{"compound": "Fm-3m SrF2(111) on Fm-3m Ir(111)", "method": "r²SCAN+rVV10", "remark": "this method missed its lab check", "zero-frequency relative permittivity of the film in the normal direction": 6.39}